r2SCAN+rVV10 gives La$_{6}$Co$_{2}$Rh [P$\bar{3}$1m] a bulk modulus of 21 GPa. DFT (r2SCAN) gives ScZr$_{4}$P$_{5}$ [I4/mmm] a bulk modulus of 134 GPa. PET-OMat-S (machine-learned potential) gives CdBiSeS [R3m] a bulk modulus of 50 GPa. DFT (r2SCAN) predicts that Ge$_{2}$Si [P4$_{2}$/ncm] has a bulk modulus of 75 GPa.